First-principles data

| Compound | Symmetry | System | Theory | Remark | Result |
|---|---|---|---|---|---|
| Bi2MoO6(100) [Pca21]/Bi2TeO6(010) [Cmce], lattice match 2 | - | - | r²SCAN+rVV10 | - | work of interfacial separation 1.87 J/m2; minimum distance across the interface d_min 1.93 Å; interface dipole potential step ΔV -0.0273 eV |
| Hg2SnGeAs4 | I-4 | - | r2SCAN | doubtful; metallic, and in good metals electrons carry most of the heat; the lattice part leaves out scattering by electrons, so may be too high | directionally averaged lattice thermal conductivity κL at 300 K 1.092 W/m-K; c-axis lattice thermal conductivity at 300 K 0.985 W/m-K; isotropic average of the lattice thermal conductivity tensor at 300 K in the absence of isotopic disorder 1.096 W/m-K |
| Y2Mo1.5Mn0.5O7 | Fd-3m | chemically disordered alloy | HSE06 | - | calculated band gap 1.19 eV |
| defect chalcopyrite CoGa2S4 | - | - | r2SCAN | - | electric field gradient Vzz at Co 1.39 ×10²¹ V/m²; asymmetry parameter of the electric field gradient at Co 0.01; unsigned quadrupole coupling constant (QCC) of Co 14.1 MHz; position of the highest-frequency peak in the cobalt NQR spectrum 3.02 MHz; electric field gradient Vzz at S -9.79 ×10²¹ V/m²; asymmetry parameter of the electric field gradient at S 0.58 |
| Sr2CaMoO6 | P21/c | Li on Ca's site | r²SCAN with HSE06 band edges | - | number of unpaired electrons in the +1 charge state 0.00; number of unpaired electrons in the 0 charge state 1; number of unpaired electrons in the -1 charge state 0.00 |
| B2 GdCu | - | (100) surface, Cu-terminated, with Gd beneath | r2SCAN | - | vacuum work function 4.35 eV |
| CsEr3Se5 | Pnma | - | r²SCAN+rVV10 | - | mh* along a 0.75 m_0; b-axis hole mass mh,b 0.85 m_0; c-axis hole mass mh,c 2.2 m_0 |
| Ni2IrTe6 | C2/m | - | r²SCAN+rVV10 | - | average Bader charge of Ni 0.07 e; average Bader charge of Ir -0.40 e; average Bader charge of Te 0.04 e |
| KYO2 | R-3m | electrons | r²SCAN+SOC | - | thermoelectric power (TEP) at 900 K with doping of 1e+18 per cubic centimetre -694 μV/K; thermoelectric power (TEP) at 900 K with doping of 1e+19 per cubic centimetre -496 μV/K; thermoelectric power (TEP) at 900 K with doping of 1e+20 per cubic centimetre -301 μV/K; thermoelectric power (TEP) at 900 K with doping of 1e+21 per cubic centimetre -127 μV/K |
| BiRh3Te5 | P2/m | - | r2SCAN | - | worst-axis resistivity scaling figure of merit ρ0 × λ 34.5 ×10⁻¹⁶ Ω m² |
| CaMgAu | Pnma | - | r2SCAN | - | worst-axis resistivity scaling figure of merit ρ0 × λ 20.6 ×10⁻¹⁶ Ω m² |
| Rh4NiCu5 | P3m1 | - | PET-OMat-S (machine-learned potential) | - | volume 12.9 Å^3/atom |
| MnPd2Ge | Cmcm | - | MACE-MPA-0 (machine-learned potential) | - | B0 124 GPa |
| BaTiO(BO3)F | P1 | - | r2SCAN | - | volume 13.6 Å^3/atom |
| SrB2Se4 | P21/c | - | r2SCAN | - | electron effective mass at 7° from the normal to the ab plane 2.1 m_0; electron m* (∥ b) 2.2 m_0; conduction-band effective mass at 7° from the a axis 3.3 m_0 |
| Cr3Se4 | P-1 | biaxial ε∥ = +1.5%, (001) plane | PBEsol | - | volume 18.1 Å^3/atom |
| Ca3MnN3 | P63/m | - | r²SCAN+SOC | - | orbital magnetic moment of manganese with spins along c -0.003 μB |
| SrMgAg5 | I-4m2 | biaxial ε∥ = -0.5%, (001) plane | r2SCAN | - | lattice parameter along the a axis 7.228 Å; unit-cell edge length c 5.506 Å; ρ 7.519 g/cc; mean nearest-neighbor separation 2.836 Å; shortest Mg nearest-neighbour distance 2.753 Å; maximum first-shell bond length around magnesium 2.959 Å |
| La4ScAg | P4/mmm | - | r2SCAN | - | optical dielectric constant (real part, 633 nm) -9.3; ε″(633 nm) 21 |
| Sr2CuO2F2 | I4/mmm | - | r²SCAN+U | - | electric field gradient Vzz at F -1.21 ×10²¹ V/m²; asymmetry parameter of the electric field gradient at F 0.00 |
| KCa2(HPO4)(H2PO4)3·2H2O | P1 | - | r2SCAN | - | Raman shift Δν̃ of the most intense peak 2577 cm-1; area percentage of the strongest Raman peak 8; Raman scattering efficiency S of the strongest mode 20 ×10⁻⁹ per cm per sr; summed Raman efficiency ΣS_i (all peaks) 250 ×10⁻⁹ per cm per sr; directionally averaged high-frequency permittivity 2.39 |
| MgZnSe2 | P3m1 | valence-band holes | r²SCAN+SOC | - | thermoelectric power (TEP) at 900 K with doping of 1e+18 per cubic centimetre 700 μV/K; thermoelectric power (TEP) at 900 K with doping of 1e+19 per cubic centimetre 503 μV/K; thermoelectric power (TEP) at 900 K with doping of 1e+20 per cubic centimetre 308 μV/K; thermoelectric power (TEP) at 900 K with doping of 1e+21 per cubic centimetre 140 μV/K |
| MgCdTe2 | Cm | n-type carriers | r²SCAN+SOC | - | thermoelectric power (TEP) at 900 K with doping of 1e+18 per cubic centimetre -410 μV/K; thermoelectric power (TEP) at 900 K with doping of 1e+19 per cubic centimetre -221 μV/K; thermoelectric power (TEP) at 900 K with doping of 1e+20 per cubic centimetre -90 μV/K |
| TlCeP2S6 | P21/c | - | r²SCAN shifted to the HSE06 gap | - | refractive index in the long-wavelength limit 2.19; electronic dielectric constant 4.78; optical constant n at 589 nm 2.24; Δn (long-wavelength limit) 0.081; refractive-index anisotropy at 589 nm 0.086; V-number 30 |